Calculated properties

crystal, symmetry, functional, result
Na2HgBr4, Cmmm, BEEF-vdW, unit cell volume (14 atoms) 434.3 Å³; volume per atom 31.02 Å³
Zr2Ni3CuIn2, P3m1, r2SCAN meta-GGA, cell volume V (8 atoms) 128.9 Å³; volume per atom 16.11 Å³
lithium manganate(V), Pmn21, r2SCAN+U, unit cell volume 165.1 Å³; number of atoms in the cell 16
mercurous iodide, F-43m, r2SCAN+D3(BJ), cell volume (8 atoms) 368.2 Å³
body-centered cubic silicon, Im-3m, MACE-MPA-0 (machine-learned potential), volume of the conventional unit cell (2 atoms) 28.72 Å³
CuTaF6, R-3, r2SCAN+rVV10, unit cell volume (hexagonal axes) 316.3 Å³; number of formula units Z 3
NaLi3F4, I4/mmm, r2SCAN+U, unit cell volume 147.2 Å³; number of formula units Z 2; volume per atom 9.200 Å³
PbZnSSe, P4/mmm, DFT (PBEsol), unit cell volume (4 atoms) 89.25 Å³
HfNb5Pd4Al6, Amm2, HSE06 hybrid DFT, volume of the unit cell 542.1 Å³; number of formula units Z 2
Cd2TeSe, P-4m2, DFT (PBE), conventional cell volume 131.7 Å³; number of formula units Z 1
KCdInCl6, P312, DFT (PBEsol), unit cell volume (Z = 1) 262.7 Å³
Zn3Cd2S3Se2, Immm, MACE-MPA-0 (machine-learned potential), unit cell volume (20 atoms) 388.4 Å³
NiWO4, P2/c, r2SCAN+D3, conventional cell volume (Z = 2) 126.1 Å³; volume per atom 10.51 Å³
RbTiCdAs2, Pbcm, r2SCAN meta-GGA, volume of the unit cell 495.8 Å³; number of formula units Z 4; volume per atom 24.79 Å³
ordered ZnGaSnSb2.5As0.5, C2, GAM, conventional cell volume 781.4 Å³; number of atoms in the cell 24; volume per atom 32.56 Å³
ordered Sn0.375Ge0.375Si0.25, P3m1, DFT (PBEsol), cell volume V 209.7 Å³; number of atoms in the cell 8
Rb2Cu(H2P2O7)2·2H2O, P-1, r2SCAN meta-GGA, unit cell volume 378.8 Å³; number of formula units Z 1
Be4CdS5, I-4m2, DFT (PBEsol), cell volume V 319.2 Å³; number of atoms in the cell 20; volume per atom 15.96 Å³
HfPtPd2, P4/mmm, HSEsol+SOC, volume of the conventional unit cell (Z = 1) 61.67 Å³
Mg8In, I4/mmm, r2SCAN meta-GGA, cell volume (Z = 2) 404.8 Å³
SrInP, P4/nmm, PET-MAD-S 1.6 (machine-learned potential), volume of the unit cell 175.0 Å³; number of atoms in the cell 6; volume per atom 29.17 Å³
PtNiAl3, P3m1, DFT (PBEsol), unit cell volume 73.71 Å³; number of formula units Z 1; volume per atom 14.74 Å³
CsTa6Te12, P-1, r2SCAN+rVV10, cell volume V 641.8 Å³; number of formula units Z 1
TcRh2H2, I4/mmm, r2SCAN meta-GGA, cell volume V 92.20 Å³; number of atoms in the cell 10
TaVPt6, Cmmm, r2SCAN+D3(BJ), conventional cell volume (Z = 2) 239.8 Å³
FePd2Pt2, Cm, HSE12, unit cell volume 148.2 Å³; number of atoms in the cell 10
RbKAu2C4, P-4m2, r2SCAN meta-GGA, unit cell volume 205.3 Å³; number of formula units Z 1
δ-titanium nitride, -, DFT (PBEsol), cell volume V (Z = 4) 74.30 Å³
Fe2Zn, P-3m1, r2SCAN meta-GGA, unit cell volume (3 atoms) 36.18 Å³
cupric oxide, P42/mmc, PET-OMAD-S (machine-learned potential), volume of the conventional unit cell (Z = 2) 42.69 Å³; volume per atom 10.67 Å³
ScCoC2, Amm2, MACE-MPA-0 (machine-learned potential), unit cell volume (Z = 2) 84.18 Å³; volume per atom 10.52 Å³
Nb4B3C2, Cmcm, r2SCAN meta-GGA, unit cell volume (Z = 4) 383.0 Å³